r2SCAN+rVV10 predicts that LaInSb in P4/nmm, No. 129 has a volume of the unit cell (Z = 2) of 194.2 Å³ and a volume per atom of 32.36 Å³.
PBE gives Ba3I5Cl in C2/m a volume of the unit cell (36 atoms) of 1828 Å³.
PET-OMAD-S (machine-learned potential) predicts that Pb₅C₄Ge in R3m, No. 160 has a volume of the unit cell (hexagonal axes) of 615.2 Å³ and a number of formula units Z of 3.
r2SCAN+rVV10 predicts that NaC₂H₃N₄·2H₂O in Pnma, No. 62 has a volume of the unit cell of 553.6 Å³ and a number of atoms in the cell of 64.
PBE predicts that Si₅C₃ in P4̄3m, No. 215 has a volume of the unit cell (Z = 1) of 101.4 Å³ and a volume per atom of 12.68 Å³.
r2SCAN gives Ti₅Sn₃ in P6₃/mcm, No. 193 a volume of the unit cell of 303.7 Å³ and a number of atoms in the cell of 16.
PET-OMAD-S (machine-learned potential) gives ZrVSi₂ in Pmmm, No. 47 a volume of the unit cell of 60.16 Å³ and a number of formula units Z of 1.
r2SCAN gives CGeSi4 in Imm2 a volume of the unit cell of 201.2 Å³ and a number of atoms in the cell of 12.
r2SCAN+rVV10 predicts that CrB-type CaSi has a volume of the unit cell of 188.0 Å³ and a number of atoms in the cell of 8.
SCAN gives CaCdOS in P6₃mc, No. 186 a volume of the unit cell of 155.9 Å³, a number of formula units Z of 2 and a volume per atom of 19.49 Å³.
r2SCAN gives ZrAuGa in P63/mmc a volume of the unit cell of 109.4 Å³ and a number of atoms in the cell of 6.
PBEsol+D3 gives BaSrSeTe in R3m, No. 160 a volume of the unit cell (hexagonal axes) of 418.8 Å³ and a number of formula units Z of 3.
PET-OMat-S (machine-learned potential) predicts that RhC₆N₆H₃ in P3̄1m, No. 162 has a volume of the unit cell of 223.3 Å³ and a number of atoms in the cell of 16.
HSE06 predicts that Li₂SrSe₂ in P3̄m1, No. 164 has a volume of the unit cell (Z = 1) of 115.4 Å³.
PET-OMat-S (machine-learned potential) gives HfCoPt₂Si₄ in Pm, No. 6 a volume of the unit cell of 119.0 Å³ and a number of atoms in the cell of 8.
MACE-MPA-0 (machine-learned potential) gives CaNi₂Ge₂ in I4/mmm, No. 139 a volume of the unit cell of 166.9 Å³ and a number of atoms in the cell of 10.
LDA predicts that Mo2SSeTe2 in P3m1 has a volume of the unit cell of 124.7 Å³ and a number of atoms in the cell of 6.
revPBE predicts that Sr₃Hf₂NbO₉ in P3̄m1, No. 164 has a volume of the unit cell (Z = 1) of 213.8 Å³.
r2SCAN gives Sc₂O₃ in Pbca, No. 61 a volume of the unit cell (Z = 8) of 458.9 Å³.
r2SCAN+rVV10 gives W₂Pt in Fm3̄m, No. 225 a volume of the unit cell of 220.5 Å³, a number of formula units Z of 4 and a volume per atom of 18.37 Å³.
r2SCAN predicts that Cu4Rh2Al9 in R3 has a volume of the unit cell (hexagonal axes) of 669.1 Å³ and a number of atoms in the cell of 45.
AM05 predicts that TaMoN₂ in P3̄m1, No. 164 has a volume of the unit cell of 40.59 Å³ and a number of formula units Z of 1.
PBEsol gives GeSi2 in P3m1 a volume of the unit cell of 250.2 Å³, a number of formula units Z of 4 and a volume per atom of 20.85 Å³.
PBEsol predicts that Zr₄Ga₂CN in P3̄m1, No. 164 has a volume of the unit cell of 129.4 Å³ and a number of atoms in the cell of 8.